Computed values

## TiCrF6 (R-3, No. 148)
PET-OMat-S (machine-learned potential) results
remark: doubtful: it relaxed to a cell whose proportions differ from the given one's by over 8%; without LO-TO splitting
highest-frequency Γ mode without LO–TO splitting: 549 1/cm

## Cr2In2F7 (Cmmm, No. 65)
r2SCAN+U+rVV10 results
remark: has imaginary modes; without LO-TO splitting
highest-frequency Γ mode without LO–TO splitting: 391 1/cm

## In4AsP3 (Pm-3m, No. 221), [110] axis strained by +2%, remaining dimensions unchanged
GFN1-xTB (tight binding) results
remark: without LO-TO splitting
highest-frequency Γ mode without LO–TO splitting: 277 1/cm

## CuBaSF (P4/nmm, No. 129)
r2SCAN meta-GGA results
remark: without LO-TO splitting
highest-frequency Γ mode without LO–TO splitting: 298 1/cm

## A15 PtTi3, at p = 1.5 GPa
r2SCAN meta-GGA results
remark: without LO-TO splitting
highest-frequency Γ mode without LO–TO splitting: 312 1/cm

## In3Ga3PAs5 (Pmm2)
r2SCAN meta-GGA results
remark: without LO-TO splitting
highest-frequency Γ mode without LO–TO splitting: 329 1/cm

## BiBaK (F-43m, No. 216)
r2SCAN meta-GGA results
remark: without LO-TO splitting
highest-frequency Γ mode without LO–TO splitting: 111 1/cm

## UCs2O4 (I4/mmm, No. 139)
r2SCAN meta-GGA results
remark: without LO-TO splitting
highest-frequency Γ mode without LO–TO splitting: 667 1/cm

## Mg3RbCs2H9 (R-3m, No. 166), uniaxial [11-20] strain of -2%
r2SCAN meta-GGA results
remark: without LO-TO splitting
highest-frequency Γ mode without LO–TO splitting: 1278 1/cm

## Zn4CuAg (P4/mmm, No. 123)
DFT-LDA results
remark: without LO-TO splitting
highest-frequency Γ mode without LO–TO splitting: 233 1/cm

## C4H4N8 (P21/c), at 6 GPa
rVV10 results
remark: without LO-TO splitting
highest-frequency Γ mode without LO–TO splitting: 3251 1/cm

## Ti2Zr2Ge3 (C2/m, No. 12)
PET-OMat-S (machine-learned potential) results
remark: without LO-TO splitting
highest-frequency Γ mode without LO–TO splitting: 302 1/cm

## C3H3N3S3 (P-1, No. 2), at p = 1 GPa
CHGNet 0.3.0+D3(BJ) (machine-learned potential) results
remark: without LO-TO splitting
highest-frequency Γ mode without LO–TO splitting: 2894 1/cm

## In3IrAu2 (P4/mmm)
r2SCAN meta-GGA results
remark: without LO-TO splitting
highest-frequency Γ mode without LO–TO splitting: 159 1/cm

## GaRhY (Pnma, No. 62)
r2SCAN meta-GGA results
remark: without LO-TO splitting
highest-frequency Γ mode without LO–TO splitting: 202 1/cm

## PtIrFe6Ti8 (I4/mmm, No. 139)
PET-OMat-S (machine-learned potential) results
remark: without LO-TO splitting
highest-frequency Γ mode without LO–TO splitting: 347 1/cm